Compound; Space group; Functional; Remark; E_MCA (positive: easy axis, negative: easy plane) [meV atom⁻¹]; E_MCA/V (easy axis positive) [MJ/m³]
Mn2AlIn; P4/mmm; PBEsol; doubtful; -0.006; -0.067